Al2Fe3V3 (R3m, #160)
functional: r2SCAN meta-GGA
Bader partial charge averaged over V sites: 0.63 e
Bader partial charge averaged over Fe sites: -1.64 e
Bader partial charge averaged over Al sites: 1.51 e

Cu8GeS6 (Pmn21)
functional: r2SCAN meta-GGA
Bader partial charge averaged over Cu sites: 0.46 e
Bader partial charge averaged over Ge sites: 1.42 e
Bader partial charge averaged over S sites: -0.85 e

niobium diantimonide (I4/mcm, #140)
functional: r2SCAN meta-GGA
Bader partial charge averaged over Nb sites: 0.82 e
Bader partial charge averaged over Sb sites: -0.41 e

C4CuTi6 (Cmcm, #63)
functional: r2SCAN meta-GGA
Bader partial charge averaged over Ti sites: 1.57 e
Bader partial charge averaged over Cu sites: -1.61 e
Bader partial charge averaged over C sites: -1.95 e

AmK3O7Si2 (Cmcm, #63)
functional: r2SCAN meta-GGA
Bader partial charge averaged over K sites: 0.85 e
Bader partial charge averaged over Am sites: 2.16 e
Bader partial charge averaged over Si sites: 3.31 e
Bader partial charge averaged over O sites: -1.62 e

BaPd2In2 (I4/mmm)
functional: r2SCAN meta-GGA
Bader partial charge averaged over Ba sites: 1.28 e
Bader partial charge averaged over Pd sites: -0.83 e
Bader partial charge averaged over In sites: 0.19 e

AcF6LiNi (P312, #149)
functional: r2SCAN+U
Bader partial charge averaged over Li sites: 0.92 e
Bader partial charge averaged over Ni sites: 1.49 e
Bader partial charge averaged over Ac sites: 2.51 e
Bader partial charge averaged over F sites: -0.82 e

C12H21ClO3Sn2 (P-1, #2)
functional: r2SCAN+rVV10
Bader partial charge averaged over Sn sites: 2.00 e
Bader partial charge averaged over H sites: 0.04 e
Bader partial charge averaged over C sites: -0.01 e
Bader partial charge averaged over O sites: -1.30 e
Bader partial charge averaged over Cl sites: -0.71 e

ordered K0.75Na0.25Br (Cmmm, #65)
functional: r2SCAN+rVV10
Bader partial charge averaged over K sites: 0.83 e
Bader partial charge averaged over Na sites: 0.89 e
Bader partial charge averaged over Br sites: -0.85 e

Ni2RuSc5 (I4/mcm, #140)
functional: r2SCAN meta-GGA
Bader partial charge averaged over Sc sites: 1.38 e
Bader partial charge averaged over Ni sites: -1.81 e
Bader partial charge averaged over Ru sites: -3.28 e

C9H14CuF3O3S (P-1)
functional: r2SCAN+rVV10
Bader partial charge averaged over Cu sites: 0.80 e
Bader partial charge averaged over H sites: 0.01 e
Bader partial charge averaged over C sites: 0.19 e
Bader partial charge averaged over O sites: -1.38 e
Bader partial charge averaged over S sites: 3.45 e
Bader partial charge averaged over F sites: -0.67 e

AgCa2Pt2 (C2/c, #15)
functional: r2SCAN meta-GGA
Bader partial charge averaged over Ca sites: 1.39 e
Bader partial charge averaged over Pt sites: -1.20 e
Bader partial charge averaged over Ag sites: -0.40 e

Cl6InPbRb (P-31c, #163)
functional: r2SCAN+rVV10
Bader partial charge averaged over Rb sites: 0.88 e
Bader partial charge averaged over Pb sites: 1.35 e
Bader partial charge averaged over In sites: 1.76 e
Bader partial charge averaged over Cl sites: -0.66 e

AgGa2La5 (I4/mcm, #140)
functional: r2SCAN meta-GGA
Bader partial charge averaged over La sites: 0.95 e
Bader partial charge averaged over Ag sites: -1.81 e
Bader partial charge averaged over Ga sites: -1.48 e

FeO8OsSr4 (Cmmm, #65)
functional: r2SCAN+U
Bader partial charge averaged over Sr sites: 1.60 e
Bader partial charge averaged over Fe sites: 1.91 e
Bader partial charge averaged over Os sites: 2.29 e
Bader partial charge averaged over O sites: -1.32 e

H6NaRb2Rh (P-3m1, #164)
functional: r2SCAN meta-GGA
Bader partial charge averaged over Rb sites: 0.82 e
Bader partial charge averaged over Na sites: 0.82 e
Bader partial charge averaged over Rh sites: 0.13 e
Bader partial charge averaged over H sites: -0.43 e

K2O4PdPt (Amm2, #38)
functional: r2SCAN meta-GGA
Bader partial charge averaged over K sites: 0.86 e
Bader partial charge averaged over Pd sites: 0.94 e
Bader partial charge averaged over Pt sites: 1.16 e
Bader partial charge averaged over O sites: -0.96 e

V12CoSn3 (Pmmm)
functional: r2SCAN meta-GGA
Bader partial charge averaged over V sites: 0.42 e
Bader partial charge averaged over Co sites: -1.29 e
Bader partial charge averaged over Sn sites: -1.24 e

Br3O2Rb4 (C2/c, #15)
functional: r2SCAN+rVV10
Bader partial charge averaged over Rb sites: 0.85 e
Bader partial charge averaged over O sites: -0.45 e
Bader partial charge averaged over Br sites: -0.83 e

Pd3SbSr (Imma, #74)
functional: r2SCAN meta-GGA
Bader partial charge averaged over Sr sites: 1.47 e
Bader partial charge averaged over Pd sites: -0.51 e
Bader partial charge averaged over Sb sites: 0.07 e

Zr3Sn (Cmcm)
functional: r2SCAN meta-GGA
Bader partial charge averaged over Zr sites: 0.54 e
Bader partial charge averaged over Sn sites: -1.63 e

CrFeNi (I4mm, #107)
functional: r2SCAN meta-GGA
Bader partial charge averaged over Cr sites: 0.59 e
Bader partial charge averaged over Fe sites: 0.03 e
Bader partial charge averaged over Ni sites: -0.62 e

InMnPtRh (I-4m2, #119)
functional: r2SCAN meta-GGA
Bader partial charge averaged over Mn sites: 0.92 e
Bader partial charge averaged over Rh sites: -0.61 e
Bader partial charge averaged over Pt sites: -1.06 e
Bader partial charge averaged over In sites: 0.75 e

Ba3FeO9Sb2 (C2/m, #12)
functional: r2SCAN+U
Bader partial charge averaged over Ba sites: 1.59 e
Bader partial charge averaged over Fe sites: 1.54 e
Bader partial charge averaged over Sb sites: 2.99 e
Bader partial charge averaged over O sites: -1.37 e